Calculated properties

AuMn3N (Pm-3m, cubic) by DFT-r2SCAN => energy above competing phases -39 meV/atom, states at Fermi level 0.27 per eV per atom
chalcopyrite CuAlSe2 (I-42d) by DFT-r2SCAN => net moment 0.0 μB per atom
ZrPoTe2Cl6 (P2, monoclinic) by HSE06+D3 => net moment 0.0 μB per atom
AgKS (I4/mmm, tetragonal) by DFT-PBE => energy of formation -0.7 eV per atom
CdZnSe4C4N4 (P21, monoclinic) by DFT-r2SCAN => net moment 0.0 μB per atom
YAlGe (Pnma) by DFT-r2SCAN => energy of formation -0.7 eV per atom
CuCs2F6 (I4/mmm, tetragonal) by DFT-r2SCAN => density 4.14 g/cm³, cohesive energy 3.39 eV/atom
LiWO4H (P-1, triclinic) by DFT-r2SCAN => density 5.24 g/cm³, energy above competing phases 18 meV/atom, cohesive energy 5.40 eV/atom
RuZrSb (F-43m, cubic) by PET-OMAD-S (machine-learned potential) (remark: without LO-TO splitting) => top optical phonon 172 cm⁻¹
Mn2SrO4 (I41/a, tetragonal) by r²SCAN+U+rVV10 => net moment 0.0 μB per atom
ZnV2Zr3Sb3 (P63/mcm, hexagonal) by DFT-PBE => volume 19 Å³ per atom
AlB2N2P (I-4m2, tetragonal), -3.6% [100] uniaxial strain, lateral dimensions fixed by DFT-PBEsol => hole mass (harmonic mean over directions) 0.311 m_e, energy relative to the unstrained cell 19.06 meV/atom, uniaxial stress, positive in tension -18.74 GPa
Fe3SSe2 (P4/nmm, tetragonal) by DFT (LDA) => volume 16 Å³ per atom
pyrite-type NiAs2 (Pa-3) by WC => density of states within about 0.4 eV of the Fermi level 0.282 states/eV per atom
CdCN2 (R-3m) by PET-OMAD-S (machine-learned potential) => elastic constant C44 9.44 GPa, Poisson's ratio (Hill average) 0.392, longitudinal speed of sound in a polycrystal 5.001 km/s, transverse speed of sound in a polycrystal 2.110 km/s, elastic Debye temperature 301.6 K
GaIn3Sb4 (Pm, monoclinic) by DFT-PBEsol => energy of formation -0.1 eV per atom
B3 ZnO, +2.4% axial strain in the [110] direction by DFT-PBEsol => hole mass (harmonic mean over directions) 0.317 m_e, shear modulus (Hill average) 39.23 GPa, Young's modulus (Hill average) 107.8 GPa, energy relative to the unstrained cell 2.031 meV/atom, uniaxial stress, positive in tension 2.579 GPa [measured: unstrained ZnO (P63mc): shear modulus = 44.2 GPa, Young's modulus = 120 GPa (303 K); unstrained ZnO (wurtzite, P63mc): hole mass = 0.59 m_e]
Ga3Rh (P42/mnm, tetragonal) by DFT-r2SCAN => density 7.50 g/cm³, energy above competing phases 16 meV/atom, cohesive energy 3.92 eV/atom, states at Fermi level 0.15 per eV per atom
Sb2O3 (Pccn) by r²SCAN with independent particles and HSE06's gap, at 589 nm => birefringence at 589 nm, if that lies below the direct gap 0.177, refractive index at 589 nm, if that lies below the direct gap 2.25
LiPt7 (Fm-3m, cubic) by DFT-PBE => density of states within about 0.2 eV of the Fermi level 1.144 states/eV per atom
NbS2Br2 (C2/m) by optB86b-vdW => volume 24 Å³ per atom
BeMgF4 (I41/a, tetragonal) by DFT-r2SCAN => shear modulus 41.5 GPa, Young's modulus 109 GPa
OsCrSr2O6 (P4/mcc, tetragonal) by r²SCANh => volume 12 Å³ per atom
PtCs6S2 (Pnma, orthorhombic) by r²SCAN+rVV10 => volume 39 Å³ per atom